{"compound": "(111)-oriented cubic double perovskite strontium iron molybdate surface", "system": "terminated by half a layer of Fe over SrO₃", "method": "r2SCAN", "surface energy [J/m2]": 1.19}
{"compound": "(100)-oriented Pt₈ReO₄(PO₄)(SO₄)₆ surface", "space_group": "P2", "method": "r2SCAN", "surface energy [J/m2]": 0.44}
{"compound": "(010)-oriented Ca₂MgSb₂ surface", "space_group": "Cmc2₁", "system": "terminated by Ca over Sb", "method": "r2SCAN+rVV10", "surface energy [J/m2]": 0.81}
{"compound": "MgCd4S2Te3", "space_group": "R3m", "system": "(11-20) surface, 4.4 Å film", "method": "r2SCAN", "surface energy [J/m2]": 0.25}
{"compound": "Y₂GeO₅ (yttrium oxyorthogermanate)", "space_group": "C2/c", "system": "(201̄) slab", "method": "r2SCAN", "surface energy [J/m2]": 1.03}
{"compound": "(010)-oriented K₃LaF₆ surface", "space_group": "C2/m", "system": "film 10.0 angstroms in thickness", "method": "PBEsol", "surface energy [J/m2]": 0.26}
{"compound": "(111̄)-oriented Ba₂ZnO₃ surface", "space_group": "C2/c", "method": "r2SCAN+rVV10", "surface energy [J/m2]": 0.90}
{"compound": "(110)-oriented Zn₄OSe₃ surface", "space_group": "P4̄3m", "method": "r2SCAN", "surface energy [J/m2]": 0.32}
{"compound": "(21̄0)-oriented Fe₂Co₁₃ surface", "space_group": "P1̄", "method": "r2SCAN", "surface energy [J/m2]": 2.43}
{"compound": "(022̄1)-oriented CuFe₄AlS₈ surface", "space_group": "R3m", "method": "r2SCAN", "surface energy [J/m2]": 0.55}
{"compound": "(001)-oriented Cs₂Cd₃Te₄ surface", "space_group": "Ibam", "method": "r2SCAN+rVV10", "surface energy [J/m2]": 0.29}
{"compound": "VCuAl", "space_group": "P4/nmm", "system": "(100) surface, 7.6 Å film", "method": "PET-OMAD-S (machine-learned potential)", "surface energy [J/m2]": 2.16}
{"compound": "(100)-oriented Cd₃ZnTe₄ surface", "space_group": "P4̄3m", "system": "terminated by half a layer of Cd over 2 Te", "method": "r2SCAN+rVV10", "surface energy [J/m2]": 0.48}
{"compound": "(021)-oriented Co₉B surface", "space_group": "Cmcm", "method": "r2SCAN", "surface energy [J/m2]": 2.71}
{"compound": "(101̄1)-oriented Li₃Pd₂Be₁₃ surface", "space_group": "P6̄m2", "method": "PBEsol", "surface energy [J/m2]": 2.00}
{"compound": "(010)-oriented double perovskite bismuth nickel manganese oxide surface", "space_group": "P2₁/c", "system": "terminated by O over O and Bi", "method": "r2SCAN+U", "surface energy [J/m2]": 1.07}
{"compound": "(101̄1)-oriented SmRhSn surface", "space_group": "P6̄2m", "method": "r2SCAN", "surface energy [J/m2]": 1.27}
{"compound": "YPd6Sn", "space_group": "Fm-3m", "system": "(111) surface", "method": "r2SCAN", "surface energy [J/m2]": 1.32}
{"compound": "(001)-oriented La₂PtPd₂ surface", "space_group": "Immm", "system": "film 8.0 angstroms in thickness", "method": "rev-vdW-DF2", "remark": "doubtful: it includes the strain energy of another functional's geometry", "surface energy [J/m2]": 1.52}
{"compound": "Cu16Cd7FeSn8Te16S16", "space_group": "Fmm2", "system": "(001) surface", "method": "r2SCAN+rVV10", "surface energy [J/m2]": 0.64}
{"compound": "(102)-oriented V₃₂N₃ surface", "space_group": "P2/m", "method": "r2SCAN", "surface energy [J/m2]": 2.70}
{"compound": "ThFe2Ge2", "space_group": "I4/mmm", "system": "(001) surface", "method": "r2SCAN", "surface energy [J/m2]": 1.42}
{"compound": "RbLiMoO₄ (rubidium lithium molybdate)", "space_group": "Cc", "system": "(101) slab", "method": "r2SCAN", "surface energy [J/m2]": 0.38}
{"compound": "ScTiRu2", "space_group": "Fm-3m", "system": "(110) surface", "method": "r2SCAN", "surface energy [J/m2]": 2.35}